Simulation summary

We ran HSE06+SOC on conduction-band electrons in Bi4BaO6Br2 (space group I4/mmm) and found that its absolute Seebeck coefficient S(T = 600 K) at doping level N = 1e+18 cm⁻³ is -82 μV/K, its absolute Seebeck coefficient S(T = 600 K) at doping level N = 1e+19 cm⁻³ is -93 μV/K and its absolute Seebeck coefficient S(T = 600 K) at doping level N = 1e+20 cm⁻³ is -98 μV/K.
When holes in AuYBaTe2Se (space group Cmcm) is calculated with HSE06+SOC, the absolute Seebeck coefficient S(T = 600 K) at doping level N = 1e+18 cm⁻³ is 471 μV/K, the absolute Seebeck coefficient S(T = 600 K) at doping level N = 1e+19 cm⁻³ is 279 μV/K, the absolute Seebeck coefficient S(T = 600 K) at doping level N = 1e+20 cm⁻³ is 130 μV/K and the absolute Seebeck coefficient S(T = 600 K) at doping level N = 1e+21 cm⁻³ is 47 μV/K.
When conduction-band electrons in V2BiYO8 (space group I-4m2) is calculated with HSE06+SOC, the absolute Seebeck coefficient S(T = 600 K) at doping level N = 1e+18 cm⁻³ is -738 μV/K, the absolute Seebeck coefficient S(T = 600 K) at doping level N = 1e+19 cm⁻³ is -539 μV/K, the absolute Seebeck coefficient S(T = 600 K) at doping level N = 1e+20 cm⁻³ is -342 μV/K and the absolute Seebeck coefficient S(T = 600 K) at doping level N = 1e+21 cm⁻³ is -150 μV/K.
When holes in Al(OH)2Br·2H2O (space group C2/c) is calculated with HSE06+SOC (remark: The holes are so heavy that they may hop rather than move in bands, which the calculation assumes), the absolute Seebeck coefficient S(T = 600 K) at doping level N = 1e+18 cm⁻³ is 828 μV/K, the absolute Seebeck coefficient S(T = 600 K) at doping level N = 1e+19 cm⁻³ is 630 μV/K, the absolute Seebeck coefficient S(T = 600 K) at doping level N = 1e+20 cm⁻³ is 431 μV/K and the absolute Seebeck coefficient S(T = 600 K) at doping level N = 1e+21 cm⁻³ is 235 μV/K.
When electrons in RaF2 (space group Fm-3m) is calculated with HSE06+SOC, the absolute Seebeck coefficient S(T = 600 K) at doping level N = 1e+18 cm⁻³ is -474 μV/K, the absolute Seebeck coefficient S(T = 600 K) at doping level N = 1e+19 cm⁻³ is -279 μV/K and the absolute Seebeck coefficient S(T = 600 K) at doping level N = 1e+20 cm⁻³ is -109 μV/K.
We ran r2SCAN+SOC on holes in InAsS (space group P2_1/m) (remark: The undoped crystal's own electrons and holes change the coefficient by 10 μV/K or more up to 10²⁰ per cm³ at 300 K, up to 10²⁰ at 600 K and up to 10²⁰ at 900 K, and the second set's often at heavier doping and lower temperature too. Those values, of which some even have their sign reversed, hang on the overlap, and on giving electrons and holes the same relaxation time. r2SCAN can close a real gap. HSE06 gives these bands no gap) and found that its absolute Seebeck coefficient S(T = 600 K) at doping level N = 1e+21 cm⁻³ is 35 μV/K.
We ran HSE06+SOC on holes in InAsSe3 (space group Cmc2_1) and found that its absolute Seebeck coefficient S(T = 600 K) at doping level N = 1e+18 cm⁻³ is 631 μV/K, its absolute Seebeck coefficient S(T = 600 K) at doping level N = 1e+19 cm⁻³ is 436 μV/K, its absolute Seebeck coefficient S(T = 600 K) at doping level N = 1e+20 cm⁻³ is 256 μV/K and its absolute Seebeck coefficient S(T = 600 K) at doping level N = 1e+21 cm⁻³ is 99 μV/K.
We ran HSE06+SOC on holes in Sb2Te3 (space group C2/m) and found that its absolute Seebeck coefficient S(T = 600 K) at doping level N = 1e+18 cm⁻³ is 265 μV/K, its absolute Seebeck coefficient S(T = 600 K) at doping level N = 1e+19 cm⁻³ is 308 μV/K, its absolute Seebeck coefficient S(T = 600 K) at doping level N = 1e+20 cm⁻³ is 160 μV/K and its absolute Seebeck coefficient S(T = 600 K) at doping level N = 1e+21 cm⁻³ is 57 μV/K.